KTlCaBr6 (space group P-31c) by r2SCAN+rVV10 → average QTAIM atomic volume of K 22.2 Å^3, average QTAIM atomic volume of Tl 19.5 Å^3, average QTAIM atomic volume of Ca 13.7 Å^3, average QTAIM atomic volume of Br 42.1 Å^3
Ca2Cs3F9Hg (space group P-3m1, trigonal) by DFT-r2SCAN → electric field gradient Vzz at Ca 0.073 ×10²¹ V/m², EFG asymmetry (Ca) 0.00, Ca NQCC (absolute value) 0.072 MHz, frequency of the uppermost Ca NQR line 0.015 MHz
MoO7SeZn2 (space group P2_1, monoclinic) by DFT-r2SCAN (remark: signs depend on the cell's orientation) → piezoelectric strain tensor component d14 4.0 pC/N, piezoelectric strain tensor component d16 0.2 pC/N, piezoelectric strain tensor component d21 2.6 pC/N, piezoelectric strain tensor component d22 -10.2 pC/N, piezoelectric strain tensor component d23 1.4 pC/N, piezoelectric strain tensor component d25 3.7 pC/N
epsilon-molybdenum(VI) oxide by r2SCAN and r2SCAN+rVV10 → electronic dielectric constant 5.07, ε0 − ε∞ 10.5, refractive index 2.25, birefringence Δn 0.383, normal-incidence reflectivity from ε∞ 0.148, electronic dipole polarizability 6.79 Å³ per formula unit [experimental value: MoO3 (Pnma): electronic permittivity 5.7, refractive index 2.3]